Calculated properties

When ZnHgSe2 (space group Cm, monoclinic) is calculated with r2SCAN meta-GGA, the unit-cell volume is 413.9 Å³, the number of formula units Z is 4 and the volume per atom is 25.87 Å³.
When YBi2InO6 (space group P21/c) is calculated with r2SCAN meta-GGA, the unit cell volume is 287.4 Å³ and the number of atoms in the cell is 20.
We ran DFT (PBE) on Y4Ga3BN8 (space group Pm) and found that its unit cell volume (16 atoms) is 238.0 Å³.
We ran HSE06 hybrid DFT on Cd3SeTe2 (space group P-3m1, trigonal) and found that its unit-cell volume (Z = 1) is 157.9 Å³.
We ran PET-OMat-S (machine-learned potential) on YCo2Si2 (space group I4/mmm, tetragonal) and found that its unit cell volume is 146.4 Å³ and its number of formula units Z is 2.
When orthorhombic tridymite (SiO2) (space group C222_1, orthorhombic) is calculated with non-SCC DFTB (tight binding), the volume of the unit cell is 333.7 Å³ and the number of atoms in the cell is 24.
We ran r2SCAN meta-GGA on TbTh2Al6 (space group P6/mmm, hexagonal) and found that its cell volume V is 207.1 Å³, its number of atoms in the cell is 9 and its volume per atom is 23.01 Å³.
When TlBr2 (space group I4_1/a, tetragonal) is calculated with r2SCAN+rVV10, the unit cell volume is 844.6 Å³, the number of atoms in the cell is 24 and the volume per atom is 35.19 Å³.